DFT results

RbMgRhCl6 in P312, #149 | r²SCAN+rVV10 | size of the Mg NMR quadrupolar coupling CQ 1.43 MHz | Mg NQR frequency ν_NQR (highest line) 0.428 MHz | Vzz at the Rh nucleus 0.70 ×10²¹ V/m² | ηQ(Rh) 0.00 | Vzz at the Cl nucleus 17.4 ×10²¹ V/m² | ηQ(Cl) 0.50
NaBaPt2Pb4 in Amm2, #38 | r2SCAN | size of the Ba NMR quadrupolar coupling CQ 55.9 MHz | Ba NQR frequency ν_NQR (highest line) 30.1 MHz